DFT results

DFT (r2SCAN) run on Rb₂BaPt₂(CN)₈ (space group P4/mmm) finished: vibrational entropy at 50 K = 103 J/(mol K), vibrational entropy at 100 K = 233 J/(mol K), vibrational entropy at 200 K = 430 J/(mol K), vibrational entropy at 298 K = 575 J/(mol K), vibrational entropy at 600 K = 869 J/(mol K), vibrational entropy at 1000 K = 1107 J/(mol K)
PBEsol+DMFT run on Y3Ru2Au (space group P4/mmm), +1.5% uniaxial strain along [100] finished: γ = 9.666 mJ/(mol K²)
r²SCAN+rVV10 run on InBi (space group P4/nmm) finished: specific heat (300 K) = 0.155 J/g·K, electronic specific heat C_el = 0.4 J/(mol K)
PET-OMAD-S (machine-learned potential) run on AgBaAs (space group P6̄m2) finished: S at 298.15 K = 136.35 J/(mol K)
PET-OMAD-S (machine-learned potential) run on Pd5Al3 (space group Cmmm) finished: minimum optical phonon frequency ω_min at the Γ point (imaginary modes negative) = 57.61 1/cm, α_V/3 (300 K) = 12.15 10⁻⁶/K, Grüneisen constant γ at 300 K = 2.236, constant-pressure heat capacity at 300 K = 190.16 J/(mol K), S at 298.15 K = 254.72 J/(mol K)
r²SCAN+rVV10 run on a-SiPYOx (Si:P:Y = 71:18:11) (remark: a learned potential made the glass) finished: vibrational entropy at 300 K = 1.82 k_B per atom, energy of zero-point motion = 101 meV atom⁻¹
DFT (r2SCAN) run on BaMgAu2Al (space group I-4m2) finished: E above hull = 18 meV atom⁻¹, E_coh = 3.49 eV per atom, density of states at the Fermi level = 0.47 per eV per atom, unrenormalized Sommerfeld coefficient γ_0 = 5.55 mJ/(mol K²), density ρ = 8.03 g/cm^3, energy of formation including the spin-orbit interaction = -0.673 eV per atom
DFT (r2SCAN) run on Nd2Co2SiC (space group Immm) finished: E above hull = 0.0 meV atom⁻¹, density of states at the Fermi level = 0.35 per eV per atom, unrenormalized Sommerfeld coefficient γ_0 = 4.92 mJ/(mol K²), density ρ = 6.97 g/cm^3, net non-4f magnetic moment = 0.00 μB per formula unit
DFT (r2SCAN) run on Sc4Cu2AuGa (space group R-3m) finished: E above hull = 13 meV atom⁻¹, E_coh = 4.30 eV per atom, density of states at the Fermi level = 0.62 per eV per atom, unrenormalized Sommerfeld coefficient γ_0 = 11.68 mJ/(mol K²), density ρ = 6.60 g/cm^3, energy of formation including the spin-orbit interaction = -0.547 eV per atom
PBEsol+DMFT run on Ta2Cr (space group I4/mmm), (001) surface, 14.5 Å film finished: γ = 7.101 mJ/(mol K²)
r²SCAN+U run on Ba₃Fe₂NbO₉ (space group P3̄m1) finished: vibrational entropy at 50 K = 20 J/(mol K), vibrational entropy at 100 K = 86 J/(mol K), vibrational entropy at 200 K = 230 J/(mol K), vibrational entropy at 298 K = 345 J/(mol K), vibrational entropy at 600 K = 584 J/(mol K), vibrational entropy at 1000 K = 770 J/(mol K)
r²SCAN+U run on ZnIn₂CrO₆ (space group P1) finished: vibrational entropy at 50 K = 12 J/(mol K), vibrational entropy at 100 K = 47 J/(mol K), vibrational entropy at 200 K = 127 J/(mol K), vibrational entropy at 298 K = 196 J/(mol K), vibrational entropy at 600 K = 348 J/(mol K), vibrational entropy at 1000 K = 469 J/(mol K)